DFT results

Mg3Pd2In (P4/mmm) | r²SCAN | shortest Mg–Pd bond length: 2.72 Å | minimum In–In interatomic distance: 3.10 Å
CsYIn2I6 (R3) | r2SCAN+rVV10 | calculated smallest direct gap including spin–orbit coupling (SOC): 2.32 eV
Nd3CuSiS7 (P6_3), for T = 300 K | r²SCAN | cutoff frequency for 50% of the phonon heat transport: 42 cm^-1 | cutoff frequency for 90% of the phonon heat transport: 98 cm^-1
Se3S2 (Cc) | r2SCAN+rVV10 and r2SCAN | wavenumber of the most intense Raman band: 240 cm^-1 | % of total integrated Raman intensity in the dominant peak: 18 | Raman scattering efficiency S of the strongest mode: 3000 ×10⁻⁹ per cm per sr | total Raman scattering efficiency: 16000 ×10⁻⁹ per cm per sr | average high-frequency dielectric constant ε_∞: 5.32
Nb2MoO6 (P4_2nm) | r²SCAN | mean atomic volume: 11.7 Å³ per atom
Li2HfF6 (P-31m), Li vacancy | r2SCAN with HSE06 band edges | (+1/0) thermodynamic transition level above the valence band edge: 0.67 eV | (+1/0) thermodynamic transition level below the conduction band edge: 9.24 eV | (0/-1) thermodynamic transition level above the valence band edge: 1.35 eV | (0/-1) thermodynamic transition level below the conduction band edge: 8.55 eV
Pd3PtS4 (P4_2/m) | HSE06+SOC | σ/τ (undoped, 600 K): 0.0049 ×10¹⁸ per Ω m s | σ/τ (undoped, 900 K): 0.10 ×10¹⁸ per Ω m s
SrCaNi(PO4)2 (P-1) | r2SCAN+U | ΔE_f: -2.81 eV/atom
Ca2HfSe4 (Pbam) | r2SCAN+rVV10 | Hf 5d orbital occupancy per atom: 2.5 | Se 4p orbital occupancy per atom: 5.0 | band center ε_4p − E_VBM of occupied Se states: -2.25 eV
Y3Ag4Ge4 (Immm) | r²SCAN | mean atomic volume: 20.1 Å³ per atom
KTaWO6 (Ima2) | r²SCAN | average K Bader charge: 0.91 e | average Ta Bader charge: 3.07 e | average W Bader charge: 3.15 e | average O Bader charge: -1.19 e
Hf2Si (I4/mcm) | Eliashberg theory (on r2SCAN's linear response, with PBEsol's spin-orbit correction) | r2SCAN electronic specific heat coefficient γ, including any spin-orbit correction: 3.64 mJ/(mol K²) | anisotropic Eliashberg Tc with the r2SCAN functional (incl. SOC correction, if any): 0.0 K | electron-phonon coupling constant: 0.25 | superconducting T_c within the isotropic approximation to Eliashberg theory: 0.0 K | r2SCAN λ⟨ω²⟩ with spin-orbit correction where applied: 105 meV² | logarithmic moment ω_log of the Eliashberg spectral function at the r2SCAN level, after any spin-orbit correction: 16.7 meV
Y2Rh2Bi (P4/mbm) | r²SCAN | elastic shear modulus: 32.9 GPa | modulus of elasticity: 89.1 GPa | Poisson's coefficient ν: 0.36 | mass density: 9.13 g cm⁻³ | inverse volume compressibility: 103 GPa | universal anisotropy index A^U: 0.18
AlB2N3 (I-4m2), at 3 GPa | PBEsol on HSE06 bands+SOC | directionally averaged electron mobility at 300 K: 580.1 cm² V⁻¹ s⁻¹ | μ_e in the basal plane at 300 K: 531.7 cm² V⁻¹ s⁻¹ | electron mobility along the c axis at 300 K: 676.8 cm² V⁻¹ s⁻¹ | one-third of the trace of the hole mobility tensor at 300 K: 86.81 cm² V⁻¹ s⁻¹ | basal-plane hole mobility at 300 K: 92.95 cm² V⁻¹ s⁻¹ | hole mobility μ_h along [001] at 300 K: 74.54 cm² V⁻¹ s⁻¹
ErCu2Ge2 (I4/mmm) | r²SCAN | interband part of Im ε(ω) at a photon energy of 0.5 eV: 24 | interband part of Im ε(ω) at a photon energy of 0.75 eV: 28 | interband part of Im ε(ω) at a photon energy of 1 eV: 30 | interband part of Im ε(ω) at a photon energy of 1.25 eV: 27 | interband part of Im ε(ω) at a photon energy of 1.5 eV: 27 | interband part of Im ε(ω) at a photon energy of 2 eV: 15
InGa2Sb2As (Imm2) | r²SCAN | softest optical mode frequency at q = 0 (negative if unstable): 57.21 cm^-1 | lattice thermal conductivity (κ_xx + κ_yy + κ_zz)/3 at 300 K: 16.76 W/m-K | mean κ_lat of the monoisotopic crystal at T = 300 K: 16.94 W/m-K